Calculated properties

At the MGGAC level, TaTi2Si3C6 (P3m1) shows a R(589 nm) of 32.19 %, an optical constant n at 589 nm of 3.524, an extinction coefficient κ (λ = 589 nm) of 0.568, an optical constant n at 193 nm of 1.875 and an extinction coefficient κ (λ = 193 nm) of 1.916. At the r2SCAN level, Sc3RhNi2Si2Ge (Pm) shows a R(589 nm) of 45.99 %, an optical constant n at 589 nm of 3.312, an extinction coefficient κ (λ = 589 nm) of 2.437, an optical constant n at 193 nm of 1.737 and an extinction coefficient κ (λ = 193 nm) of 2.017. According to TM, Hg3CdS2Se2 (Cmm2) (using the Hg3ZnS2Se2 cell parameters) has a R(589 nm) of 28.78 %, an optical constant n at 589 nm of 3.153, an extinction coefficient κ (λ = 589 nm) of 0.679, an optical constant n at 193 nm of 2.197 and an extinction coefficient κ (λ = 193 nm) of 1.596. At the r2SCAN+rVV10 level, ZrSnS2Te2 (P-3m1) shows a R(589 nm) of 35.06 %, an optical constant n at 589 nm of 3.638, an extinction coefficient κ (λ = 589 nm) of 0.947, an optical constant n at 193 nm of 1.435 and an extinction coefficient κ (λ = 193 nm) of 2.065. According to r2SCAN, PtTl2F6 (platinum thallium fluoride) (P-3m1) (-3% [1-100] uniaxial strain) has a R(589 nm) of 12.57 %, an optical constant n at 589 nm of 2.098, an extinction coefficient κ (λ = 589 nm) of 0.000, an optical constant n at 193 nm of 2.354 and an extinction coefficient κ (λ = 193 nm) of 0.946. At the r2SCAN level, Hf3Ta2WN6 (hafnium tantalum tungsten nitride) (P3m1) (+3% [11-20] uniaxial strain) (remark: doubtful: two programs disagree under PBEsol) shows a R(589 nm) of 40.58 %, an extinction coefficient κ (λ = 589 nm) of 2.073 and an extinction coefficient κ (λ = 193 nm) of 1.573. According to r2SCAN, Cu3Sn2Sb (P4/mmm) has a R(589 nm) of 79.99 %, an extinction coefficient κ (λ = 589 nm) of 5.049, an optical constant n at 193 nm of 0.656 and an extinction coefficient κ (λ = 193 nm) of 2.241. According to r2SCAN, In3Al3N2As4 (P3m1) has a R(589 nm) of 27.77 %, an optical constant n at 589 nm of 3.175, an extinction coefficient κ (λ = 589 nm) of 0.391, an optical constant n at 193 nm of 1.470 and an extinction coefficient κ (λ = 193 nm) of 2.450. At the vdW-DF2 level, stannite Cu2HgSnSe4 (I-42m) (+2.4% biaxial strain in the (001) plane) shows a R(589 nm) of 28.75 %, an optical constant n at 589 nm of 2.824, an extinction coefficient κ (λ = 589 nm) of 1.109, an optical constant n at 193 nm of 1.847 and an extinction coefficient κ (λ = 193 nm) of 2.033. At the PBEsol level, PdNi2Si2 (palladium nickel silicide) (I4/mmm) (external pressure of 6 GPa) shows a R(589 nm) of 58.59 %, an optical constant n at 589 nm of 2.995, an extinction coefficient κ (λ = 589 nm) of 3.601, an optical constant n at 193 nm of 1.752 and an extinction coefficient κ (λ = 193 nm) of 2.103. According to r2SCAN, the Sc-Pt-Hg compound ScPt2Hg (P4/mmm) has a R(589 nm) of 50.58 %, an optical constant n at 589 nm of 3.869, an extinction coefficient κ (λ = 589 nm) of 2.758 and an extinction coefficient κ (λ = 193 nm) of 1.961. At the OFR2 level, Ti4FeAl5 (P4/mmm) shows a R(589 nm) of 51.21 %, an optical constant n at 589 nm of 3.260, an extinction coefficient κ (λ = 589 nm) of 2.929, an optical constant n at 193 nm of 1.846 and an extinction coefficient κ (λ = 193 nm) of 2.614. At the PBEsol level, Ba3MoSe6 (barium molybdenum selenide) (C2/m) shows a R(589 nm) of 22.50 %, an extinction coefficient κ (λ = 589 nm) of 1.129, an optical constant n at 193 nm of 1.697 and an extinction coefficient κ (λ = 193 nm) of 1.719. At the r2SCAN level, cubic TiS2 (Fd-3m) shows a R(589 nm) of 44.25 %, an optical constant n at 589 nm of 2.486, an extinction coefficient κ (λ = 589 nm) of 2.384, an optical constant n at 193 nm of 0.971 and an extinction coefficient κ (λ = 193 nm) of 1.779. Experiment gives TiS2 (P-3m1) a refractive index of 3.79 (at 589 nm, only one index listed). According to r2SCAN, Lu3ScSb4 (lutetium scandium antimonide) (Pm-3m) (+1.5% [111] uniaxial strain) has a R(589 nm) of 41.14 %, an optical constant n at 589 nm of 3.661, an optical constant n at 193 nm of 1.438 and an extinction coefficient κ (λ = 193 nm) of 1.966. At the PBEsol level, the Y-Co-In compound YCoIn5 (P4/mmm) (+2.4% [001] uniaxial strain) shows a R(589 nm) of 65.33 %, an optical constant n at 589 nm of 3.777, an extinction coefficient κ (λ = 589 nm) of 4.556, an optical constant n at 193 nm of 0.748 and an extinction coefficient κ (λ = 193 nm) of 2.272.